Computed values

r2SCAN+rVV10 predicts that Ca3Ce2UAs6 [C2/m, No. 12] has a mean net atomic charge of Ca from Bader analysis of 1.44 e, a mean net atomic charge of Ce from Bader analysis of 1.67 e, a mean net atomic charge of U from Bader analysis of 1.77 e and a mean net atomic charge of As from Bader analysis of -1.57 e.
DFT-r2SCAN predicts that Nb3PSe3 [P63/m, No. 176] has a mean net atomic charge of Nb from Bader analysis of 1.33 e, a mean net atomic charge of P from Bader analysis of -1.37 e and a mean net atomic charge of Se from Bader analysis of -0.87 e.